Formula	Space group	System	Method	Remark	Result
Au3ScO6	P-1	Zr on Sc's site	r2SCAN with HSE06 band edges	further charges may be stable	unpaired electrons (charge +1) 0.00; unpaired electrons (charge 0) 1
monoclinic Ba₂Sn₃O₈	C2/m, monoclinic	substitutional F impurity at the O site, site 4i at 0.4 0 0.52	r2SCAN with HSE06 band edges	-	unpaired electrons (charge +1) 0.00; unpaired electrons (charge 0) 1; unpaired electrons (charge -1) 0.00
scheelite-type ZrGeO₄	-	substitutional Al impurity at the Ge site	r2SCAN with HSE06 band edges	-	unpaired electrons (charge +2) 1; unpaired electrons (charge 0) 1; unpaired electrons (charge -1) 0.00
triclinic Ca₂TiSnSi₂O₁₀	P1̄, triclinic	substitutional P impurity at the Si site	r2SCAN with HSE06 band edges	further charges may be stable	unpaired electrons (charge +1) 0.00; unpaired electrons (charge 0) 1